Computed values

Formula & Space group & Functional & Remark & Result \\
\hline
amorphous Ga2Si2O7 on InGaAs2 & - & r2SCAN with hybrid band edges & a learned potential made the glass; this method failed its lab check & electron barrier 2.518 eV; hole barrier 3.799 eV \\
MgAl(HPO4)(PO4)·2H2O & #4 & r²SCAN & - & volume 9.9 Å³ per atom \\
Sr3PbHf4Ge4O20 & #3 & HSE & - & computed band gap 5.29 eV \\
TaMo10 & #12 & r²SCAN & - & formation energy -0.05 eV per atom \\